DFT results

| Compound | Space group | Functional | Result |
|---|---|---|---|
| rock-salt LaSb | Fm-3m | PBEsol | cell volume V (8 atoms) 268.6 Å³; volume per atom 33.57 Å³ |
| Ta | Fm-3m | PBEsol | cell volume V (4 atoms) 72.66 Å³; volume per atom 18.17 Å³ |
| InGa5PAs5 | Cm, No. 8 | MACE-MPA-0+D3(BJ) (machine-learned potential) | cell volume V 561.6 Å³; number of formula units Z 2; volume per atom 23.40 Å³ |
| K2Zr2O5 | C2/c, No. 15 | r²SCAN | cell volume V (36 atoms) 555.1 Å³ |
| LiNiBC | P4/nmm, No. 129 | MACE-MPA-0 (machine-learned potential) | cell volume V 76.76 Å³; number of formula units Z 2; volume per atom 9.595 Å³ |
| PtCuNi2 | P4/mmm | EAM (force field) | cell volume V 46.28 Å³; number of atoms in the cell 4 |
| AgTeF6 | Fm-3m, No. 225 | r²SCAN-L | cell volume V 633.0 Å³; number of atoms in the cell 32 |
| Y2HgS4 | Fd-3m, No. 227 | r²SCAN | cell volume V (56 atoms) 1432 Å³ |
| AuAlTeSe | P4mm, No. 99 | PBEsol | cell volume V 173.8 Å³; number of formula units Z 2; volume per atom 21.72 Å³ |
| NaBiO2 | C2/c, No. 15 | PBE+D4 | cell volume V (16 atoms) 247.0 Å³; volume per atom 15.44 Å³ |
| InGa2AlAs4 | Amm2 | PBEsol+D3(BJ) | cell volume V 376.5 Å³; number of atoms in the cell 16 |
| In2GaAlAs4 | R3m | PET-OMAD-S+D3(BJ) (machine-learned potential) | cell volume V (hexagonal axes, 24 atoms) 593.2 Å³ |